crystal & space group & method & result \\
\hline
HgPaCl$_{4}$ & Imma & r2SCAN+rVV10 & nearest neighbours (Pa–Cl) 2.53 Å; nearest neighbours (Hg–Cl) 3.63 Å \\
Rb$_{2}$LiNiF$_{6}$ & I4/mmm & r2SCAN+U & nearest neighbours (Ni–F) 1.83 Å; nearest neighbours (Li–F) 1.93 Å; nearest neighbours (Rb–F) 2.87 Å \\
Sr$_{3}$Cu$_{3}$Si & C2/m & r²SCAN & nearest neighbours (Cu–Si) 2.40 Å; nearest neighbours (Cu–Cu) 2.51 Å; nearest neighbours (Sr–Cu) 2.99 Å \\
La$_{2}$AuZn$_{16}$ & R3m & r²SCAN & nearest neighbours (Zn–Zn) 2.58 Å; nearest neighbours (Au–Zn) 2.68 Å; nearest neighbours (La–Zn) 3.14 Å; nearest neighbours (La–Au) 3.15 Å \\